Q: What does r2SCAN+rVV10 give for ordered RbSe0.5S0.5 in Cmcm?
A: The formation energy is -1.1 eV/atom.

Q: What does r2SCAN+rVV10 give for La6SbAs3S2 in C2/m?
A: The reflectance (450 nm) is 30 %, the reflectance (550 nm) is 29 %, the reflectance (633 nm) is 27 % and the reflectance (650 nm) is 27 %.

Q: What does r2SCAN give for SrSc2Si3O10 in P21/m?
A: The shear modulus is 58.2 GPa, the Young's modulus is 150 GPa, the Poisson ratio is 0.29, the density is 3.63 g/cm³, the hydrostatic bulk modulus is 116 GPa and the universal anisotropy index is 0.70.

Task: estimate the r2SCAN result for KLYF (KLiYF5) in P21/c.
Answer: energy above hull 0.0 meV/atom, cohesive energy 5.18 eV/atom and density 3.49 g/cm³

Task: estimate the r2SCAN result for ZnGa2HfN4 in Pmn21.
Answer: net magnetic moment 0.0 μB/atom

Q: What does r2SCAN give for Ho2BiO2 in I4/mmm?
A: The volume is 20 Å³/atom.

Task: estimate the r2SCAN with spin–orbit coupling result for Mo2Te3Se in P3m1 (remark: The undoped crystal's own electrons and holes change the coefficient by 10 μV/K or more up to 10¹⁸ per cm³ at 600 K and up to 10¹⁹ at 900 K, and the second set's often at heavier doping and lower temperature too. Those values, of which some even have their sign reversed, hang on the gap, and on giving electrons and holes the same relaxation time. r2SCAN usually makes a gap too narrow. HSE06 gives these bands a gap of 0.95 eV).
Answer: undoped conductivity over relaxation time (300 K) 1e-05 ×10¹⁸ per Ω m s, undoped conductivity over relaxation time (600 K) 0.015 ×10¹⁸ per Ω m s and undoped conductivity over relaxation time (900 K) 0.22 ×10¹⁸ per Ω m s

Q: What does revM06 give for GaAl2P3 in Imm2?
A: The calculated band gap is 3.5 eV.